First-principles data

compound; space group; theory; remark; formation energy [eV atom⁻¹]
K3B6O10Br; R3m, #160; B3LYP; -; -2.57
Y3SiTe2; C2/c, #15; r²SCAN+rVV10; -; -1.44
Al2Cl2IBr3; P1; vdW-DF3-opt1; -; -1.44
Mn2GaB6 (manganese gallium boride); R-3m, #166; r²SCAN; -; 0.02
Sc-Pt-Ga-Al compound ScPtGaAl; Cmc21, #36; HSE06; doubtful: it includes the strain energy of another functional's geometry; -1.08
TaRhAu; I4mm; GGA-PBEsol; -; -0.37
Hf2AlC MAX phase; P63/mmc, #194; HSE06; -; -0.80
MnB4 (manganese tetraboride); P21/c, #14; vdW-DF2; -; -0.17
CsMnBr3; P63/mmc; vdW-DF-cx; -; -1.28
SrPtAs (strontium platinum arsenide); P-6m2, #187; r²SCAN; -; -1.17
InVO4; Cmcm; PBE+D3; -; -2.05
CuInTeS; P1, #1; GGA-PBEsol; -; -0.32
TaNb3Ga2B2 (tantalum niobium gallium boride); Cm, #8; PET-OMat-S (machine-learned potential); -; -0.43
Ba3SrY2Sb2O12; R3, #146; r²SCAN; -; -2.94
SrCaTi2O6 (strontium calcium titanium oxide); Pmc21, #26; r²SCAN; -; -3.44
Li2TiCl6 (lithium titanium chloride); R-3, #148; r²SCAN+D3(BJ); -; -1.99